DFT results

[PBEsol] HfZrMo₂O₈ (space group C222, No. 21): unit-cell volume = 321.8 Å³, number of formula units Z = 2, volume per atom = 13.41 Å³
[r2SCAN+rVV10] AgNi₃AuSn (space group R3m, No. 160): conventional cell volume (hexagonal axes) = 264.2 Å³, number of formula units Z = 3
[PBE] MgPtSn (space group F-43m, No. 216): volume of the conventional unit cell = 257.0 Å³, number of formula units Z = 4
[r2SCAN] MgGeO₂F₂ (space group Cmmm, No. 65): volume of the conventional unit cell = 122.6 Å³, number of formula units Z = 2